Calculated properties

r2SCAN predicts that BaPt3Cu2 (space group P6/mmm) has a dimensionless electron–phonon coupling (EPC) strength λ of 0.21, a relative contribution of the three lowest phonon branches to λ of 28 %, a superconducting transition temperature of 0.00 K, an anisotropic superconducting transition temperature of 0.00 K, a γ (with electron-phonon mass enhancement) of 5.3 mJ/(K² mol of formula units) and a DOS at EF summed over both spin channels of 0.31 per eV per atom.
r2SCAN gives KCu(CO3)F (space group Pmc21) a bulk modulus B of 60 GPa.
r²SCAN+U predicts that SrNi2F6 (space group #162) has a shear modulus of 29 GPa and a Young's modulus of 77 GPa.
r²SCAN+rVV10 shifted to the HSE06 gap predicts that CsCdBrCl2 (space group #123) has a long-wavelength refractive index of 1.84, an ion-clamped dielectric constant of 3.38, a refractive index at a wavelength of 589 nm of 1.88, a Δn(λ → ∞) of 0.039, a birefringence (λ = 589 nm) of 0.049 and an Abbe number (νd) of 24.